Task: estimate the r2SCAN result for MgRhTl (space group Pmma).
Answer: conventional cell volume (6 atoms) 123.4 Å³

Q: What does r2SCAN+rVV10 give for Mg2(BO3)F (space group Pnma)?
A: The conventional cell volume is 269.1 Å³ and the number of atoms in the cell is 28.

Q: What does HSE03+SOC give for LuBaP2O8 (space group #164)?
A: The conventional cell volume is 190.4 Å³ and the number of formula units Z is 1.

Q: What does HSE03 give for YPd5Al4 (space group P4/mmm)?
A: The conventional cell volume (Z = 1) is 155.1 Å³.

Task: estimate the MACE-MPA-0 (machine-learned potential) result for Cd2Pb4Se3STe2 (space group #8).
Answer: conventional cell volume (24 atoms) 698.3 Å³

Q: What does PBEsol give for MoZnF6 (space group #148)?
A: The conventional cell volume (hexagonal axes, Z = 3) is 320.2 Å³.

Task: estimate the r2SCAN result for Sr3Sc4O9 (space group R3).
Answer: conventional cell volume (hexagonal axes, Z = 3) 657.4 Å³ and volume per atom 13.70 Å³

Q: What does PBEsol give for CrTa2HfC3 (space group #160)?
A: The conventional cell volume (hexagonal axes) is 243.9 Å³ and the number of formula units Z is 3.

Task: estimate the r2SCAN+D3(BJ) result for ZrS2 (zirconium disulfide) (space group #186).
Answer: conventional cell volume 137.8 Å³ and number of atoms in the cell 6

Task: estimate the PBE result for LiBiO3 (lithium bismuthate) (space group #167).
Answer: conventional cell volume (hexagonal axes, 30 atoms) 372.1 Å³

Q: What does PBE give for wurtzite GaP (space group P63mc)?
A: The conventional cell volume (Z = 2) is 83.53 Å³ and the volume per atom is 20.88 Å³.

Q: What does LDA give for GaAg2BiS4 (space group #82)?
A: The conventional cell volume (Z = 2) is 371.9 Å³.

Task: estimate the PBE result for TaNbN2 (space group P-6m2).
Answer: conventional cell volume (4 atoms) 44.15 Å³

Task: estimate the PET-MAD-S 1.6 (machine-learned potential) result for Ti5Ge (space group #65).
Answer: conventional cell volume 196.9 Å³, number of formula units Z 2 and volume per atom 16.41 Å³

Task: estimate the r2SCAN+rVV10 result for Er6IrI10 (space group P-1).
Answer: conventional cell volume 608.3 Å³ and number of atoms in the cell 17

Q: What does MACE-MPA-0 (machine-learned potential) give for Lu2NiAl4Si2 (space group I4/mmm)?
A: The conventional cell volume (Z = 2) is 314.0 Å³ and the volume per atom is 17.44 Å³.

Q: What does r2SCAN give for CuCaO2 (space group #123)?
A: The conventional cell volume (4 atoms) is 46.83 Å³.

Q: What does r2SCAN give for FeIn2 (space group Fmmm) (remark: not the ground state)?
A: The conventional cell volume (24 atoms) is 474.7 Å³.

Q: What does PET-OMat-S (machine-learned potential) give for Cu2MgSiTe4 (space group #121)?
A: The conventional cell volume is 453.7 Å³ and the number of formula units Z is 2.

Q: What does r2SCAN give for Al3Ba2Si (space group #25)?
A: The conventional cell volume (Z = 1) is 178.4 Å³ and the volume per atom is 29.74 Å³.

Q: What does r2SCAN give for Bi3Gd3Ca2TeO13 (space group #12)?
A: The conventional cell volume is 1594 Å³ and the number of formula units Z is 4.

Q: What does r2SCAN give for NaCl3 (sodium trichloride) (space group #166)?
A: The conventional cell volume (hexagonal axes) is 340.1 Å³ and the number of atoms in the cell is 12.

Task: estimate the PET-MAD-S 1.6 (machine-learned potential) result for Zn2STe (space group P3m1).
Answer: conventional cell volume 95.83 Å³ and number of formula units Z 1

Task: estimate the HSE06 result for MgHg2Zn3Te6 (space group P3m1).
Answer: conventional cell volume 382.7 Å³ and number of atoms in the cell 12